| formula | symmetry | method | remark | result |
|---|---|---|---|---|
| wurtz-stannite Ag₂HgGeS₄ | Pmn2₁, no. 31 | HSE06 | - | computed smallest direct gap 1.32 eV; computed band gap with SOC 1.31 eV |
| Ac₃Cu₂AlO₉ | P3̄m1, no. 164 | HSE06 | - | computed smallest direct gap 2.02 eV; computed band gap with SOC 1.74 eV |
| Ba₃Sb₂P₄ | P2₁/c, no. 14 | r2SCAN | - | computed smallest direct gap 0.73 eV |
| Sc2GeO5 | C2/c | HSE06 | - | computed smallest direct gap 6.18 eV |
| Ta₂Ni₃S₈ | Pbam, no. 55 | HSE06 | - | computed smallest direct gap 1.18 eV |
| HfZrS4 | C2/m | r²SCAN+rVV10 | - | computed smallest direct gap 1.37 eV; computed band gap with SOC 1.14 eV |
| Fr₂PmAgBr₆ | Fm3̄m, no. 225 | r²SCAN+rVV10 | 4f levels left out | computed smallest direct gap 3.97 eV; computed band gap with SOC 3.70 eV; computed direct band gap with SOC 3.85 eV |
| CaMgP₂Se₆ | R3, no. 146 | HSE06 | - | computed smallest direct gap 3.01 eV |
| Na₂NiSc₂O₅ | R3m, no. 160 | HSE06 | - | computed smallest direct gap 4.59 eV |
| TlSr₂PuBr₈ | P2/m, no. 10 | HSE06 | - | computed smallest direct gap 2.86 eV |
| K3Sm2SbTe6 | C2/m | HSE06 | 4f levels left out | computed smallest direct gap 2.50 eV; computed band gap with SOC 2.23 eV; computed direct band gap with SOC 2.32 eV |
| CuAlGeS4 | I-4 | HSE06 | - | computed smallest direct gap 3.08 eV |
| LiAgInF₅ | C2/c, no. 15 | HSE06 | - | computed smallest direct gap 4.10 eV; computed band gap with SOC 4.00 eV |
| Rb₂HgPuO₆ | C2/m, no. 12 | HSE06 | - | computed smallest direct gap 0.18 eV |
| C20H28N2O4 | P-1 | HSE06 | - | computed smallest direct gap 3.70 eV; computed band gap with SOC 3.55 eV |
| C₁₃H₁₃N₅O₆ | P1̄, no. 2 | r²SCAN+rVV10 | - | computed smallest direct gap 2.38 eV |
| Tl₃GdI₆ | P2₁/c, no. 14 | HSE06 | - | computed smallest direct gap 3.66 eV; computed band gap with SOC 3.29 eV |
| PS₅Cl | P1, no. 1 | r²SCAN+rVV10 | - | computed smallest direct gap 2.68 eV |
| Pb2V2O5(SeO3)2 | P-1 | HSE06+D3 | - | computed smallest direct gap 3.75 eV |
| Ga₂B₂O₅ | C2/c, no. 15 | HSE06 | - | computed smallest direct gap 5.40 eV; computed band gap with SOC 5.21 eV; density 3.24 g/cm³; decomposition energy (negative if stable) 38 meV atom⁻¹ |
| ScIn₃S₆ | P2₁/m, no. 11 | HSE06 | - | computed smallest direct gap 2.30 eV; computed band gap with SOC 2.06 eV |
| MgBeTe₂ | I4̄2d, no. 122 | HSE06 | - | computed smallest direct gap 2.86 eV; computed band gap with SOC 2.58 eV; density 4.35 g/cm³; decomposition energy (negative if stable) 39 meV atom⁻¹ |
| LiVCl₂F₄ | I4/mmm, no. 139 | r²SCAN+rVV10 | - | computed smallest direct gap 1.45 eV |
| C22H32S4 | P-1 | HSE06 | - | computed smallest direct gap 2.70 eV; computed band gap with SOC 2.56 eV |